Formula; Symmetry; Case; experiment; Theory; Remark; Result
NiAs-type barium monoxide; No. 194; Ba-site Gd (GdBa), 1 out of 18; undoped BaO (rocksalt, Fm-3m): band gap = 4.0 eV; RS-DDH; doubtful: the k-mesh, or the interpolation on it, may be too coarse; calculated maximum bandgap in the neighbourhood of the Fermi energy 3.708 eV
Cd3MgTe4; No. 121; Cd-site Ga (GaCd) (site 1 of 2), 1 out of 12; -; PBEsol; doubtful; calculated maximum bandgap in the neighbourhood of the Fermi energy 0.768 eV
ScFrSe2; No. 194; Se-site P (PSe), 1 out of 16; -; B1WC; -; "calculated maximum bandgap in the neighbourhood of the Fermi energy 1.456 eV; calculated energy gap between occupied and unoccupied states 0.000 eV; total magnetization of the cell 1 Bohr magnetons; highest spin moment of any atom 0.244 Bohr magnetons"
ZnFr2Te2; No. 15; Te-site As (AsTe), 1 out of 12; -; HSE06; doubtful; calculated maximum bandgap in the neighbourhood of the Fermi energy 1.218 eV